Simulation summary

With r2SCAN, we obtain for ordered Mg2.5Zn0.5Cu2 in P4/mmm a plasma frequency of 7.58 eV, a root-mean-square Fermi velocity of 11.2 ×10⁵ m/s, a product of resistivity and mean free path of 9.97 ×10⁻¹⁶ Ω m², a lowest free-carrier plasma energy of 7.31 eV, a highest plasma frequency ωp in any direction of 7.71 eV and a resistivity–mean free path product along the best axis of 9.54 ×10⁻¹⁶ Ω m².

Calculations on CaSc2Ga6 in Immm with r2SCAN yield a plasma frequency of 2.18 eV, a root-mean-square Fermi velocity of 4.04 ×10⁵ m/s, a product of resistivity and mean free path of 44.5 ×10⁻¹⁶ Ω m², a lowest free-carrier plasma energy of 1.74 eV, a highest plasma frequency ωp in any direction of 2.70 eV and a resistivity–mean free path product along the best axis of 31.3 ×10⁻¹⁶ Ω m².